[r2SCAN] Sr2CrPaS6 (P21/c), at 300 K: cubic anharmonic force as a percentage of the harmonic force at classical thermal displacements = 17, four-phonon scattering as a percentage of all scattering of heat-carrying phonons = 7, percentage of lattice thermal conductivity from wave-like tunnelling = 8
[r2SCAN] CuSeO4·H2O (P-1), at 300 K: cubic anharmonic force as a percentage of the harmonic force at classical thermal displacements = 18
[r2SCAN] AlNiGd3S7 (P63), at 600 K: cubic anharmonic force as a percentage of the harmonic force at classical thermal displacements = 24, four-phonon scattering as a percentage of all scattering of heat-carrying phonons = 9, percentage of lattice thermal conductivity from wave-like tunnelling = 25
[r2SCAN+rVV10] PtP2S6 (C2), at 600 K: cubic anharmonic force as a percentage of the harmonic force at classical thermal displacements = 20, four-phonon scattering as a percentage of all scattering of heat-carrying phonons = 11, percentage of lattice thermal conductivity from wave-like tunnelling = 2
[r2SCAN+U] USr6O8 (Fm-3m), at 300 K: cubic anharmonic force as a percentage of the harmonic force at classical thermal displacements = 16, four-phonon scattering as a percentage of all scattering of heat-carrying phonons = 7, percentage of lattice thermal conductivity from wave-like tunnelling = 8
[r2SCAN+rVV10] RhOF (Pmmn), at 300 K: cubic anharmonic force as a percentage of the harmonic force at classical thermal displacements = 14, four-phonon scattering as a percentage of all scattering of heat-carrying phonons = 12, percentage of lattice thermal conductivity from wave-like tunnelling = 0.00
[r2SCAN] witherite (BaCO3) (Pnma), at 300 K: cubic anharmonic force as a percentage of the harmonic force at classical thermal displacements = 14
[r2SCAN] NbAl3Sr3Si2O14 (P321), at 300 K: cubic anharmonic force as a percentage of the harmonic force at classical thermal displacements = 14, four-phonon scattering as a percentage of all scattering of heat-carrying phonons = 12, percentage of lattice thermal conductivity from wave-like tunnelling = 21
[r2SCAN] CuPSe (Pnma), at 300 K: cubic anharmonic force as a percentage of the harmonic force at classical thermal displacements = 21, four-phonon scattering as a percentage of all scattering of heat-carrying phonons = 9, percentage of lattice thermal conductivity from wave-like tunnelling = 2
[r2SCAN+U] Mn2BaO4 (P21/m), at 300 K: cubic anharmonic force as a percentage of the harmonic force at classical thermal displacements = 16, four-phonon scattering as a percentage of all scattering of heat-carrying phonons = 10, percentage of lattice thermal conductivity from wave-like tunnelling = 8
[r2SCAN+rVV10] BiZnSr2Sb (Cmc21), at 300 K: cubic anharmonic force as a percentage of the harmonic force at classical thermal displacements = 20, four-phonon scattering as a percentage of all scattering of heat-carrying phonons = 10, percentage of lattice thermal conductivity from wave-like tunnelling = 13
[r2SCAN] Cr4GaSe8 (F-43m), at 300 K: cubic anharmonic force as a percentage of the harmonic force at classical thermal displacements = 18, four-phonon scattering as a percentage of all scattering of heat-carrying phonons = 6, percentage of lattice thermal conductivity from wave-like tunnelling = 2
[r2SCAN+U+rVV10] Mn3K2Cl8 (C2/m), at 300 K: cubic anharmonic force as a percentage of the harmonic force at classical thermal displacements = 26, four-phonon scattering as a percentage of all scattering of heat-carrying phonons = 9, percentage of lattice thermal conductivity from wave-like tunnelling = 23
[r2SCAN+rVV10] P2Se (P21/m), at 300 K: cubic anharmonic force as a percentage of the harmonic force at classical thermal displacements = 16, four-phonon scattering as a percentage of all scattering of heat-carrying phonons = 9, percentage of lattice thermal conductivity from wave-like tunnelling = 1
[r2SCAN] Au3SbS3 (R3c), at 300 K: cubic anharmonic force as a percentage of the harmonic force at classical thermal displacements = 20, four-phonon scattering as a percentage of all scattering of heat-carrying phonons = 28, percentage of lattice thermal conductivity from wave-like tunnelling = 8
[r2SCAN] 2H-GaCuO2 (P63/mmc), at 600 K: cubic anharmonic force as a percentage of the harmonic force at classical thermal displacements = 24, four-phonon scattering as a percentage of all scattering of heat-carrying phonons = 16, percentage of lattice thermal conductivity from wave-like tunnelling = 2
[r2SCAN+U] BiNiO(AsO4) (P-1), at 600 K: cubic anharmonic force as a percentage of the harmonic force at classical thermal displacements = 21, four-phonon scattering as a percentage of all scattering of heat-carrying phonons = 10, percentage of lattice thermal conductivity from wave-like tunnelling = 15
[r2SCAN] Ba3InB3O9 (R-3), at 600 K: cubic anharmonic force as a percentage of the harmonic force at classical thermal displacements = 19, four-phonon scattering as a percentage of all scattering of heat-carrying phonons = 10, percentage of lattice thermal conductivity from wave-like tunnelling = 30
[r2SCAN] Ga2Ca3N4 (C2/m), at 600 K: cubic anharmonic force as a percentage of the harmonic force at classical thermal displacements = 24, four-phonon scattering as a percentage of all scattering of heat-carrying phonons = 8, percentage of lattice thermal conductivity from wave-like tunnelling = 10
[r2SCAN+U] Mn3As2O8 (P21/c), at 300 K: cubic anharmonic force as a percentage of the harmonic force at classical thermal displacements = 16, four-phonon scattering as a percentage of all scattering of heat-carrying phonons = 17, percentage of lattice thermal conductivity from wave-like tunnelling = 39
[r2SCAN+U] garnet-type Al2Co3Si3O12, at 300 K: cubic anharmonic force as a percentage of the harmonic force at classical thermal displacements = 12, four-phonon scattering as a percentage of all scattering of heat-carrying phonons = 13, percentage of lattice thermal conductivity from wave-like tunnelling = 60
[r2SCAN+rVV10] HfSrTe3 (C2/m), at 600 K: cubic anharmonic force as a percentage of the harmonic force at classical thermal displacements = 28, four-phonon scattering as a percentage of all scattering of heat-carrying phonons = 11, percentage of lattice thermal conductivity from wave-like tunnelling = 19
[r2SCAN] SnSrBa (Pnma), at 600 K: cubic anharmonic force as a percentage of the harmonic force at classical thermal displacements = 28, four-phonon scattering as a percentage of all scattering of heat-carrying phonons = 17, percentage of lattice thermal conductivity from wave-like tunnelling = 23
[r2SCAN] PrSc3(BO3)4 (C2/c), at 600 K: cubic anharmonic force as a percentage of the harmonic force at classical thermal displacements = 19, four-phonon scattering as a percentage of all scattering of heat-carrying phonons = 29, percentage of lattice thermal conductivity from wave-like tunnelling = 47